ThZn2 (space group P6/mmm) | r²SCAN | cell volume V (Z = 1) 64.29 Å³
Ca3CdO (space group Pm-3m) | PET-OMat-S (machine-learned potential) | cell volume V 118.3 Å³ | number of formula units Z 1
MnNi4Th (space group Pmma) | r²SCAN | unit-cell volume (Z = 2) 173.5 Å³
Ga2NP (space group Pmc2_1) | GGA-PBE | volume of the unit cell 127.1 Å³ | number of atoms in the cell 8
strontium pyrotantalate (Sr2Ta2O7) (space group Cmcm) | r²SCAN | unit cell volume (44 atoms) 619.8 Å³ | volume per atom 14.09 Å³
strontium telluride (SrTe) (space group P6_3/mmc) | r2SCAN+rVV10 | unit cell volume (Z = 2) 150.0 Å³
cadmium(II) oxide (CdO) (space group Fm-3m) | GGA-PBE | unit cell volume 108.0 Å³ | number of atoms in the cell 8
MoPdV (space group P4/nmm) | HSE | unit-cell volume 86.70 Å³ | number of formula units Z 2 | volume per atom 14.45 Å³